{"compound": "Cu2AgAu2Zn2 intermetallic", "space_group": "No. 12", "method": "r²SCAN", "copper 3d occupation number per atom": 9.8, "Cu 3d-band center vs. E_F (occupied states) [eV]": -2.93, "silver 4d occupation number per atom": 9.9, "Ag 4d-band center vs. E_F (occupied states) [eV]": -5.05, "gold 5d occupation number per atom": 9.8, "Au 5d-band center vs. E_F (occupied states) [eV]": -4.91}
{"compound": "RbNaSeO3", "space_group": "P-3m1", "method": "r²SCAN", "zz component of the O electric-field-gradient tensor in its principal axis system [×10²¹ V/m²]": 13.6, "electric field gradient asymmetry η at the oxygen nucleus": 0.01, "absolute value of the nuclear quadrupole coupling constant of oxygen [MHz]": 8.43, "highest ν_NQR(O) [MHz]": 2.53}
{"compound": "AlBiS2", "space_group": "P2/c", "system": "(110) surface, 9.6 Å film", "method": "r2SCAN+SOC", "theoretical minimum direct band gap [eV]": 1.081}
{"compound": "nickel monophosphide", "space_group": "No. 194", "method": "r2SCAN, from the Fermi surface", "mean plasma frequency [eV]": 6.62}
{"compound": "elpasolite cesium sodium iron chloride", "method": "r2SCAN + spin-orbit coupling", "anisotropy constant K [MJ/m³]": -0.012, "E_MAE [meV per magnetic atom]": -0.020}
{"compound": "Y3Mg3PtGe2", "space_group": "P-62m", "method": "r²SCAN", "real dielectric function ε_1(633 nm)": 2.2, "imaginary permittivity ε″ at 633 nm": 22}
{"compound": "LaWON2", "space_group": "P21/c", "method": "r²SCAN", "lanthanum 5d occupation number per atom": 1.2, "La 5d-band center vs. E_F (occupied states) [eV]": -4.96, "lanthanum 4f occupation number per atom": 0.3, "La 4f-band center vs. E_F (occupied states) [eV]": -3.46, "tungsten 5d occupation number per atom": 3.6, "W 5d-band center vs. E_F (occupied states) [eV]": -5.05}
{"compound": "Ca3GaAlSn2 intermetallic", "space_group": "No. 44", "method": "r²SCAN", "remark": "metallic, and in good metals electrons carry most of the heat", "bulk-to-shear modulus ratio": 1.47, "v_l [km s⁻¹]": 4.70, "transverse acoustic velocity [km s⁻¹]": 2.80, "mean sound velocity v_m [km s⁻¹]": 3.10, "Θ_D [K]": 305, "κ_min [W/mK]": 0.63}
{"compound": "Ti12FeCo3", "space_group": "C2/m", "system": "-1% biaxial strain in the (001) plane", "method": "PET-OMat-S (machine-learned potential)", "volume [Å3/atom]": 15}
{"compound": "La2RhSi2 (lanthanum rhodium silicide)", "space_group": "No. 12", "method": "r²SCAN", "N(E_F) [per eV per atom]": 0.79}
{"compound": "Mg4Pd2In intermetallic", "space_group": "No. 194", "method": "r²SCAN", "average Bader volume of Mg [Å³]": 6.7, "average Bader volume of Pd [Å³]": 32.7, "average Bader volume of In [Å³]": 40.0}
{"compound": "Mn4Co2GeSi", "space_group": "No. 115", "method": "r²SCAN", "shear modulus G [GPa]": 81.5, "tensile modulus [GPa]": 204, "Poisson's ratio σ": 0.25, "density [g/cc]": 7.57, "bulk modulus (K) [GPa]": 136, "universal anisotropy index (5G_V/G_R + K_V/K_R − 6)": 0.38}